DFT results

r²SCAN predicts that Li2BaO3 (P4/mmm) has a volume of the unit cell (Z = 1) of 77.82 Å³. SevenNet-l3i5 (machine-learned potential) gives Mn2Ni3Co5 (Amm2) a volume of the conventional unit cell (20 atoms) of 213.9 Å³. r²SCAN predicts that PbPuB2O6 (R-3) has a volume of the conventional unit cell (hexagonal axes) of 403.5 Å³, a number of formula units Z of 3 and a volume per atom of 13.45 Å³. r²SCAN predicts that Ba2YB2O6Cl (P2_1/m) has a conventional cell volume (24 atoms) of 384.2 Å³ and a volume per atom of 16.01 Å³.